Calculated properties

r2SCAN+rVV10 predicts that ordered Rb0.5K0.5BBr4 [R-3, rhombohedral] has a centre of gravity of the occupied Br 4p states with respect to the top of the valence band of -1.56 eV.

r2SCAN and HSE06 gives K2Cu(CO3)2 [Fdd2, orthorhombic] an ε_s of 5.3.

PBEsol predicts that IrNiIn4 [P4/mmm] has a volume per atom of 20.2 Å³/atom.

r2SCAN gives Ca2GdTaO6 [Pc, monoclinic] an energy separation between the spin-up and spin-down valence band maxima of 0.05 eV and a spin splitting between the conduction band edges of 0.27 eV.